First-principles data

formula & symmetry & theory & remark & ΔE$_{mix}$ vs. Fm-3m RbCl and Fm-3m RbF [meV/atom] \\
\hline
Rb$_2$ClF & P4/mmm, No. 123 & GGA-PBE & doubtful: the cell and its end members may not have kept one structure & 85.85 \\